At the r2SCAN level, GaPtV (Cmcm, orthorhombic) shows a total spin moment of 0.00 μB per formula unit.

At the r2SCAN+rVV10 level, As2CdN2Th2Zn (R3m, rhombohedral) shows a total spin moment of 0.00 μB per formula unit.

At the r2SCAN level, CLu2Re2Si2 (C2/m, monoclinic) shows a total spin moment of 0.00 μB per formula unit.

According to r2SCAN, α-Co3Sn2 (remark: the magnetic order is undecided) has a total spin moment of 4.18 μB per formula unit.

According to PBEsol, CsPaF6 (Cmme) has a total spin moment of 0.00 μB per formula unit.

At the r2SCAN+rVV10 level, FeGa4Ni (P4/mmm, tetragonal) shows a total spin moment of 0.00 μB per formula unit.

At the r2SCAN+rVV10 level, SrAgSF (P4/nmm) shows a total spin moment of 0.00 μB per formula unit.

According to r2SCAN+rVV10, GeMnS3 (P21/c, monoclinic) has a total spin moment of 0.00 μB per formula unit.

At the HSE06+D3 level, MnO5RhSe (P21/c, monoclinic) shows a total spin moment of 4.0 μB per formula unit.

According to r2SCAN+U, Ba2F6Ni (Cmce, orthorhombic) has a total spin moment of 2.00 μB per formula unit.

According to r2SCAN, Pt2RhSi (C2/m, monoclinic) has a total spin moment of 0.00 μB per formula unit.

At the r2SCAN level, Ag3Bi2Ce (P-3m1, trigonal) (remark: another spin order may be lower) shows a total spin moment of 0.99 μB per formula unit.

At the PBEsol level, Al3CdLa2 (Pmm2, orthorhombic) shows a total spin moment of 0.00 μB per formula unit.

According to PBE, Ni2SiO4 (Fd-3m) (remark: in its own antiferromagnetic order) has a total spin moment of 0.00 μB per formula unit.

At the r2SCAN+U level, NdVO3 (Pnma) (remark: 4f moments left out) shows a total spin moment of 0.00 μB per formula unit.

At the PBEsol level, Mn2IrAu (P4/mmm) (remark: not the ground state) shows a total spin moment of 6.68 μB per formula unit.

At the optB86b-vdW level, MnNi (P4/mmm) (remark: in its own antiferromagnetic order) shows a total spin moment of 0.00 μB per formula unit.

At the PBEsol+SOC level, CuF5Rb2 (P4/mmm, tetragonal) (remark: not the ground state) shows a total spin moment of 1.00 μB per formula unit.

According to r2SCAN+rVV10, Ca8PbBi5 (I-4) has a total spin moment of 0.00 μB per formula unit.

According to HSE06, Cs2CuSbSe4 (Fddd, orthorhombic) has a total spin moment of 0.00 μB per formula unit.

At the PBE+U level, CrF6OSr2 (Cc, monoclinic) (remark: another spin order may be lower) shows a total spin moment of 2.0 μB per formula unit.

According to PBEsol, B8Fe5W3 (C2, monoclinic) (remark: another spin order may be lower) has a total spin moment of 6.81 μB per formula unit.

According to r2SCAN, Pt3Ru (P4/nmm, tetragonal) has a total spin moment of 0.00 μB per formula unit.

According to r2SCAN+U, Al3CoO6 (R3, rhombohedral) has a total spin moment of 0.00 μB per formula unit.

According to r2SCAN+U, F5MnSbSr3 (P63mc, hexagonal) has a total spin moment of 0.00 μB per formula unit.

According to r2SCAN+rVV10, GePb3S4 (Pmn21, orthorhombic) has a total spin moment of 0.00 μB per formula unit.

According to r2SCAN, CaLaN4Th2 (P2/m, monoclinic) has a total spin moment of 0.00 μB per formula unit.

According to r2SCAN+U, Cs4Mn3V4O15 (R3) has a total spin moment of 0.00 μB per formula unit.

At the r2SCAN+rVV10 level, Cl9Cs3Eu2 (P-3m1, trigonal) shows a total spin moment of 12.00 μB per formula unit.

According to r2SCAN, AgMnPaS4 (Imma) has a total spin moment of 0.00 μB per formula unit.

At the rev-vdW-DF2 level, B4BeNa (Cmcm, orthorhombic) shows a total spin moment of 0.00 μB per formula unit.

At the r2SCAN level, Cl2Pd (P21/c, monoclinic) shows a total spin moment of 0.00 μB per formula unit.